Ta3In (P4/mmm); DFT (r2SCAN); nearest-neighbour Ta–Ta distance 2.83 Å; distance between the nearest tantalum and indium atoms 2.97 Å